## orthorhombic TaNbO5 (Pmn2_1)
r2SCAN results
unit-cell volume (14 atoms): 195.1 Å³

## triclinic LiNpSn2Cl8 (P-1)
r²SCAN+rVV10 results
unit-cell volume (12 atoms): 332.9 Å³

## Ba2SO (Cc)
PBEsol results
unit-cell volume: 890.0 Å³
number of atoms in the cell: 32
volume per atom: 27.81 Å³

## tetragonal CsSr2TcO6 (I-4)
r2SCAN results
unit-cell volume (20 atoms): 311.0 Å³

## monoclinic Ca3Cd2AsP3 (Cm)
r2SCAN results
unit-cell volume: 410.9 Å³
number of atoms in the cell: 18
volume per atom: 22.83 Å³

## monoclinic RbSb2 (C2/m)
r2SCAN results
unit-cell volume: 498.0 Å³
number of atoms in the cell: 12
volume per atom: 41.50 Å³

## rhombohedral La2GaTe (R-3m)
PBEsol results
unit-cell volume (hexagonal axes): 375.8 Å³
number of formula units Z: 3
volume per atom: 31.31 Å³

## monoclinic CsH2SbO4 (P2_1)
PBE results
unit-cell volume (Z = 2): 297.1 Å³
volume per atom: 18.57 Å³

## Mg2In2Se5 (P-3m1)
PET-MAD-S 1.6+D3(BJ) (machine-learned potential) results
unit-cell volume: 227.7 Å³
number of formula units Z: 1

## trigonal RbLiSnCl6 (P312)
r2SCAN results
unit-cell volume (Z = 1): 271.3 Å³

## hexagonal BaAgBi (P6_3/mmc)
PET-MAD-S 1.6 (machine-learned potential) results
unit-cell volume (Z = 2): 200.2 Å³

## CaCu4Zn2 (I4/mmm)
r²SCAN+D4 results
unit-cell volume (Z = 2): 201.4 Å³

## tetragonal Y5LiIn4 (P4/mmm)
CHGNet 0.3.0 (machine-learned potential) results
remark: doubtful: it relaxed to a cell whose proportions differ from the given one's by over 8%
unit-cell volume (Z = 1): 264.7 Å³

## In2Ga2Se3Te (P3m1)
PBE+D3(BJ) results
unit-cell volume: 225.5 Å³
number of atoms in the cell: 8

## cubic Na3Co4Si4 (I-43m)
PBE results
unit-cell volume: 349.6 Å³
number of formula units Z: 2

## trigonal ScInN2 (P3m1)
MACE-MPA-0 (machine-learned potential) results
unit-cell volume: 120.9 Å³
number of atoms in the cell: 8

## rhombohedral YScIn2N4 (R-3m)
PBEsol results
unit-cell volume (hexagonal axes, 24 atoms): 303.1 Å³
volume per atom: 12.63 Å³

## cubic Ti2PdAg (Fm-3m)
HSE06 results
unit-cell volume (Z = 4): 270.0 Å³
volume per atom: 16.88 Å³

## Cs2NaLiHfO4 (P-1)
HSE06 results
unit-cell volume: 365.8 Å³
number of formula units Z: 2

## rhombohedral LiCo3Fe3Ge4 (R3m)
PET-OMat-S (machine-learned potential) results
unit-cell volume (hexagonal axes, 33 atoms): 415.5 Å³

## Ga2AlAsTe3 (Cm)
PET-OMAD-S (machine-learned potential) results
unit-cell volume (14 atoms): 393.2 Å³

## tetragonal W5Ge3 (I-4m2)
r2SCAN results
unit-cell volume (Z = 2): 271.4 Å³

## monoclinic TiMo5 (C2/m)
PBEsol results
unit-cell volume: 183.2 Å³
number of atoms in the cell: 12
volume per atom: 15.26 Å³

## trigonal RbLiPaBr6 (P-31c)
r²SCAN+rVV10 results
unit-cell volume (18 atoms): 654.1 Å³